First-principles data

With r2SCAN meta-GGA, we obtain for monoclinic strontium aluminosilicate in C2/c an Al 3p orbital occupancy per atom of 0.7, a centroid of the occupied Al 3p PDOS (E_VBM = 0) of -3.36 eV, a Si 3p orbital occupancy per atom of 0.9, a centroid of the occupied Si 3p PDOS (E_VBM = 0) of -3.85 eV, an O 2p orbital occupancy per atom of 5.2 and a centroid of the occupied O 2p PDOS (E_VBM = 0) of -2.29 eV.

Calculations on Zr3InN in Pmmm with r2SCAN meta-GGA yield a Zr 4d orbital occupancy per atom of 2.9, a centre of gravity of the occupied Zr 4d states with respect to the Fermi energy of -2.27 eV, an In 5s orbital occupancy per atom of 1.1, a centre of gravity of the occupied In 5s states with respect to the Fermi energy of -6.22 eV, an In 5p orbital occupancy per atom of 2.4 and a centre of gravity of the occupied In 5p states with respect to the Fermi energy of -2.49 eV.

With r2SCAN+rVV10, we obtain for KGa3Cl8 in C2/m a K 3p orbital occupancy per atom of 6.0, a centroid of the occupied K 3p PDOS (E_VBM = 0) of -11.91 eV, a Ga 4s orbital occupancy per atom of 1.2, a centroid of the occupied Ga 4s PDOS (E_VBM = 0) of -4.54 eV, a Ga 4p orbital occupancy per atom of 1.2 and a Cl 3p orbital occupancy per atom of 5.4.

With r2SCAN meta-GGA, we obtain for MgSn2O5 in Cmcm a Sn 5s orbital occupancy per atom of 0.6, a centroid of the occupied Sn 5s PDOS (E_VBM = 0) of -6.13 eV, a Sn 5p orbital occupancy per atom of 0.9, a centroid of the occupied Sn 5p PDOS (E_VBM = 0) of -3.43 eV, an O 2p orbital occupancy per atom of 5.1 and a centroid of the occupied O 2p PDOS (E_VBM = 0) of -2.01 eV.

Calculations on Rb2InNpCl6 in P21/c with r2SCAN+U yield a Np 5f orbital occupancy per atom of 4.2, a centroid of the occupied Np 5f PDOS (E_VBM = 0) of -0.39 eV, a Cl 3p orbital occupancy per atom of 5.5 and a centroid of the occupied Cl 3p PDOS (E_VBM = 0) of -3.24 eV.

With r2SCAN meta-GGA, we obtain for Y2Ir2Cu in Immm an Y 4d orbital occupancy per atom of 2.0, a centre of gravity of the occupied Y 4d states with respect to the Fermi energy of -2.81 eV, an Ir 5d orbital occupancy per atom of 8.2, a centre of gravity of the occupied Ir 5d states with respect to the Fermi energy of -2.67 eV, a Cu 3d orbital occupancy per atom of 9.7 and a centre of gravity of the occupied Cu 3d states with respect to the Fermi energy of -2.85 eV.

With r2SCAN meta-GGA, we obtain for HfNiBC in P4/nmm a Hf 5d orbital occupancy per atom of 2.8, a centre of gravity of the occupied Hf 5d states with respect to the Fermi energy of -4.43 eV, a Ni 3d orbital occupancy per atom of 8.7, a centre of gravity of the occupied Ni 3d states with respect to the Fermi energy of -2.78 eV, a B 2p orbital occupancy per atom of 2.7 and a centre of gravity of the occupied B 2p states with respect to the Fermi energy of -5.28 eV.

Calculations on YZrNbN3 in P21/m with r2SCAN meta-GGA yield an Y 4d orbital occupancy per atom of 1.6, a centre of gravity of the occupied Y 4d states with respect to the Fermi energy of -3.68 eV, a Zr 4d orbital occupancy per atom of 2.3, a centre of gravity of the occupied Zr 4d states with respect to the Fermi energy of -3.75 eV, a Nb 4d orbital occupancy per atom of 3.5 and a centre of gravity of the occupied Nb 4d states with respect to the Fermi energy of -3.22 eV.